Calculated properties

[PBEsol] RuLiSe3 in R-3: formation enthalpy = -0.42 eV per atom
[r2SCAN] Ba7YF17 in F-43m: formation enthalpy = -4.23 eV per atom